Crystal	Space group	System	Theory	Mean surface energy [J/m²]	Mean tensile surface stress averaged over directions [N/m]
La$_3$Te$_4$(211)	I-43d	outermost layer Te, subsurface Te and La and, on the other side, outermost layer Te, subsurface La	r2SCAN+rVV10	0.66	0.7
ordered AgIn$_{0.5}$Ga$_{0.5}$Te$_2$(101)	I-4	outermost layer Ag, subsurface Te and, on the other side, outermost layer Te, subsurface Ga, Te and In	r2SCAN+rVV10	0.41	0.2